| formula | space group | functional | result |
|---|---|---|---|
| ordered InSe0.25S0.75 | Pmn21, no. 31 | HSE06 | minimum vertical separation between the two lowest conduction bands near the CBM (HSE06, up to 5 eV) 0.61 eV; limited conduction-band DOS effective mass from HSE06 0.50 m0 |
| In2GeSe | I-42d, no. 122 | HSE06 | minimum vertical separation between the two lowest conduction bands near the CBM (HSE06, up to 5 eV) 1.55 eV |